{"formula": "Sc5Se5S2", "sg": "C2/m", "xc": "r²SCAN", "energy above the convex hull [meV atom⁻¹]": 74, "atomization energy per atom [eV per atom]": 5.19, "N(E_F) [per eV per atom]": 0.20, "unenhanced Sommerfeld coefficient γ [mJ/(mol K²)]": 5.8, "density [g/cm^3]": 4.44}
{"formula": "MnCo₃Ga₂", "sg": "P3̄m1, trigonal", "xc": "r²SCAN", "energy above the convex hull [meV atom⁻¹]": 0.0, "atomization energy per atom [eV per atom]": 4.07, "N(E_F) [per eV per atom]": 0.59, "unenhanced Sommerfeld coefficient γ [mJ/(mol K²)]": 8.28, "density [g/cm^3]": 8.85}
{"formula": "La₂FeCo₃", "sg": "Cm, monoclinic", "xc": "r²SCAN", "energy above the convex hull [meV atom⁻¹]": 210, "atomization energy per atom [eV per atom]": 4.36, "N(E_F) [per eV per atom]": 0.61, "unenhanced Sommerfeld coefficient γ [mJ/(mol K²)]": 8.64, "density [g/cm^3]": 8.25}
{"formula": "Ba₆In₂Sn", "sg": "Immm, orthorhombic", "xc": "r²SCAN", "energy above the convex hull [meV atom⁻¹]": 87, "atomization energy per atom [eV per atom]": 2.71, "N(E_F) [per eV per atom]": 0.74, "unenhanced Sommerfeld coefficient γ [mJ/(mol K²)]": 15.75, "density [g/cm^3]": 4.59, "ΔH_f (incl. SOC) [eV per atom]": -0.465}
{"formula": "Sc2VRu5Si2", "sg": "P4/mbm", "xc": "r²SCAN", "energy above the convex hull [meV atom⁻¹]": 0.0, "atomization energy per atom [eV per atom]": 6.06, "N(E_F) [per eV per atom]": 0.45, "unenhanced Sommerfeld coefficient γ [mJ/(mol K²)]": 10.6, "density [g/cm^3]": 7.94}
{"formula": "V₅Cr", "sg": "Cmmm, orthorhombic", "xc": "r²SCAN", "energy above the convex hull [meV atom⁻¹]": 20, "atomization energy per atom [eV per atom]": 4.45, "N(E_F) [per eV per atom]": 1.30, "unenhanced Sommerfeld coefficient γ [mJ/(mol K²)]": 18.42, "density [g/cm^3]": 6.56}
{"formula": "Y3Sc2Mg3", "sg": "Immm", "xc": "r²SCAN", "energy above the convex hull [meV atom⁻¹]": 36, "atomization energy per atom [eV per atom]": 3.24, "N(E_F) [per eV per atom]": 1.13, "unenhanced Sommerfeld coefficient γ [mJ/(mol K²)]": 21.36, "density [g/cm^3]": 3.29}
{"formula": "TaVFe₂", "sg": "P4/mmm, tetragonal", "xc": "r²SCAN", "energy above the convex hull [meV atom⁻¹]": 108, "atomization energy per atom [eV per atom]": 5.52, "N(E_F) [per eV per atom]": 0.81, "unenhanced Sommerfeld coefficient γ [mJ/(mol K²)]": 7.64, "density [g/cm^3]": 10.56, "ΔH_f (incl. SOC) [eV per atom]": -0.034}
{"formula": "MoPt3", "sg": "I4/mmm", "xc": "r²SCAN", "energy above the convex hull [meV atom⁻¹]": 34, "atomization energy per atom [eV per atom]": 5.95, "N(E_F) [per eV per atom]": 0.66, "unenhanced Sommerfeld coefficient γ [mJ/(mol K²)]": 6.24, "density [g/cm^3]": 18.63, "ΔH_f (incl. SOC) [eV per atom]": -0.268}
{"formula": "Sr2CaZn3", "sg": "P4/mmm", "xc": "r²SCAN", "energy above the convex hull [meV atom⁻¹]": 47, "atomization energy per atom [eV per atom]": 1.86, "N(E_F) [per eV per atom]": 0.69, "unenhanced Sommerfeld coefficient γ [mJ/(mol K²)]": 9.72, "density [g/cm^3]": 4.12}
{"formula": "Y₂CuAl₃", "sg": "Cm, monoclinic", "xc": "r²SCAN", "energy above the convex hull [meV atom⁻¹]": 32, "atomization energy per atom [eV per atom]": 4.32, "N(E_F) [per eV per atom]": 0.48, "unenhanced Sommerfeld coefficient γ [mJ/(mol K²)]": 6.84, "density [g/cm^3]": 4.40}
{"formula": "Sc2AuZn", "sg": "Fm-3m", "xc": "r²SCAN", "energy above the convex hull [meV atom⁻¹]": 16, "atomization energy per atom [eV per atom]": 3.87, "N(E_F) [per eV per atom]": 0.61, "unenhanced Sommerfeld coefficient γ [mJ/(mol K²)]": 5.76, "density [g/cm^3]": 7.72, "ΔH_f (incl. SOC) [eV per atom]": -0.657}
{"formula": "SrAg₂Zn₂", "sg": "I4/mmm, tetragonal", "xc": "r²SCAN", "energy above the convex hull [meV atom⁻¹]": 63, "atomization energy per atom [eV per atom]": 2.28, "N(E_F) [per eV per atom]": 0.47, "unenhanced Sommerfeld coefficient γ [mJ/(mol K²)]": 5.50, "density [g/cm^3]": 6.56}
{"formula": "Zr₂PdAu₃", "sg": "P4mm, tetragonal", "xc": "r²SCAN", "energy above the convex hull [meV atom⁻¹]": 0.0, "atomization energy per atom [eV per atom]": 5.02, "N(E_F) [per eV per atom]": 0.34, "unenhanced Sommerfeld coefficient γ [mJ/(mol K²)]": 4.86, "density [g/cm^3]": 13.29, "ΔH_f (incl. SOC) [eV per atom]": -0.755}
{"formula": "Pr₃Zn₁₁", "sg": "Immm, orthorhombic", "xc": "r²SCAN", "energy above the convex hull [meV atom⁻¹]": 18, "N(E_F) [per eV per atom]": 0.45, "unenhanced Sommerfeld coefficient γ [mJ/(mol K²)]": 14.8, "density [g/cm^3]": 7.24}
{"formula": "MoCr₂Ga", "sg": "Ama2, orthorhombic", "xc": "r²SCAN", "energy above the convex hull [meV atom⁻¹]": 133, "atomization energy per atom [eV per atom]": 3.84, "N(E_F) [per eV per atom]": 0.47, "unenhanced Sommerfeld coefficient γ [mJ/(mol K²)]": 4.40, "density [g/cm^3]": 8.15}
{"formula": "Ta5Mn4Ru", "sg": "P4/mmm", "xc": "r²SCAN", "energy above the convex hull [meV atom⁻¹]": 2, "atomization energy per atom [eV per atom]": 6.09, "N(E_F) [per eV per atom]": 0.28, "unenhanced Sommerfeld coefficient γ [mJ/(mol K²)]": 6.6, "density [g/cm^3]": 14.1, "ΔH_f (incl. SOC) [eV per atom]": -0.204}
{"formula": "Mo₈Ga₄₀C", "sg": "R3̄, rhombohedral", "xc": "r²SCAN", "energy above the convex hull [meV atom⁻¹]": 89, "atomization energy per atom [eV per atom]": 3.45, "N(E_F) [per eV per atom]": 0.37, "unenhanced Sommerfeld coefficient γ [mJ/(mol K²)]": 42.1, "density [g/cm^3]": 7.05}
{"formula": "Ca₂CrNi₃P₄", "sg": "P4̄m2, tetragonal", "xc": "r²SCAN", "energy above the convex hull [meV atom⁻¹]": 47, "atomization energy per atom [eV per atom]": 4.37, "N(E_F) [per eV per atom]": 0.37, "unenhanced Sommerfeld coefficient γ [mJ/(mol K²)]": 8.6, "density [g/cm^3]": 4.83}
{"formula": "TiNi₂Al₅", "sg": "I4/mmm, tetragonal", "xc": "r²SCAN", "energy above the convex hull [meV atom⁻¹]": 4, "atomization energy per atom [eV per atom]": 4.57, "N(E_F) [per eV per atom]": 0.29, "unenhanced Sommerfeld coefficient γ [mJ/(mol K²)]": 5.44, "density [g/cm^3]": 4.56}
{"formula": "Ba₂YbWO₆", "sg": "P1̄, triclinic", "xc": "r²SCAN+U", "energy above the convex hull [meV atom⁻¹]": 0.0, "N(E_F) [per eV per atom]": 0.28, "unenhanced Sommerfeld coefficient γ [mJ/(mol K²)]": 6.6, "density [g/cm^3]": 8.19, "Fermi-level density of states g(E_F) in the presence of SOC [per eV per atom]": 0.32}
{"formula": "AgCuMnCl₆", "sg": "C2/c, monoclinic", "xc": "r²SCAN+U", "energy above the convex hull [meV atom⁻¹]": 29, "N(E_F) [per eV per atom]": 0.11, "unenhanced Sommerfeld coefficient γ [mJ/(mol K²)]": 2.25, "density [g/cm^3]": 3.64}
{"formula": "Sr4Al5", "sg": "P63/mmc", "xc": "r²SCAN", "energy above the convex hull [meV atom⁻¹]": 0.0, "atomization energy per atom [eV per atom]": 3.08, "N(E_F) [per eV per atom]": 0.50, "unenhanced Sommerfeld coefficient γ [mJ/(mol K²)]": 10.62, "density [g/cm^3]": 3.12}
{"formula": "Hf₄CoGa", "sg": "I422, tetragonal", "xc": "r²SCAN", "energy above the convex hull [meV atom⁻¹]": 92, "atomization energy per atom [eV per atom]": 5.78, "N(E_F) [per eV per atom]": 0.73, "unenhanced Sommerfeld coefficient γ [mJ/(mol K²)]": 10.38, "density [g/cm^3]": 12.48, "ΔH_f (incl. SOC) [eV per atom]": -0.283}
{"formula": "ZnZr6N3", "sg": "P21/m", "xc": "r²SCAN", "energy above the convex hull [meV atom⁻¹]": 75, "atomization energy per atom [eV per atom]": 6.23, "N(E_F) [per eV per atom]": 0.44, "unenhanced Sommerfeld coefficient γ [mJ/(mol K²)]": 10.5, "density [g/cm^3]": 6.80}
{"formula": "BaMg₂Si₂", "sg": "I4/mmm, tetragonal", "xc": "r²SCAN", "energy above the convex hull [meV atom⁻¹]": 0.0, "atomization energy per atom [eV per atom]": 3.36, "N(E_F) [per eV per atom]": 0.15, "unenhanced Sommerfeld coefficient γ [mJ/(mol K²)]": 1.80, "density [g/cm^3]": 3.37}
{"formula": "Ba₅Pd₂Au₅", "sg": "C2/m, monoclinic", "xc": "r²SCAN", "energy above the convex hull [meV atom⁻¹]": 23, "atomization energy per atom [eV per atom]": 3.70, "N(E_F) [per eV per atom]": 0.52, "unenhanced Sommerfeld coefficient γ [mJ/(mol K²)]": 14.8, "density [g/cm^3]": 8.62, "ΔH_f (incl. SOC) [eV per atom]": -0.728}
{"formula": "Mg₆GaGe₂", "sg": "Immm, orthorhombic", "xc": "r²SCAN", "energy above the convex hull [meV atom⁻¹]": 31, "atomization energy per atom [eV per atom]": 2.57, "N(E_F) [per eV per atom]": 0.26, "unenhanced Sommerfeld coefficient γ [mJ/(mol K²)]": 5.40, "density [g/cm^3]": 3.05}
{"formula": "RuZn₂", "sg": "I4₁/amd, tetragonal", "xc": "r²SCAN", "energy above the convex hull [meV atom⁻¹]": 62, "atomization energy per atom [eV per atom]": 3.17, "N(E_F) [per eV per atom]": 0.36, "unenhanced Sommerfeld coefficient γ [mJ/(mol K²)]": 2.52, "density [g/cm^3]": 9.39}
{"formula": "La₂RuZn₂", "sg": "C2/m, monoclinic", "xc": "r²SCAN", "energy above the convex hull [meV atom⁻¹]": 48, "atomization energy per atom [eV per atom]": 3.77, "N(E_F) [per eV per atom]": 0.68, "unenhanced Sommerfeld coefficient γ [mJ/(mol K²)]": 7.95, "density [g/cm^3]": 6.97}
{"formula": "Ba₅MgZn₄", "sg": "P4/mmm, tetragonal", "xc": "r²SCAN", "energy above the convex hull [meV atom⁻¹]": 34, "atomization energy per atom [eV per atom]": 1.91, "N(E_F) [per eV per atom]": 0.73, "unenhanced Sommerfeld coefficient γ [mJ/(mol K²)]": 17.3, "density [g/cm^3]": 4.56}
{"formula": "filled skutterudite NdRu₄P₁₂", "xc": "r²SCAN", "energy above the convex hull [meV atom⁻¹]": 16, "N(E_F) [per eV per atom]": 0.25, "unenhanced Sommerfeld coefficient γ [mJ/(mol K²)]": 10.0, "density [g/cm^3]": 5.81}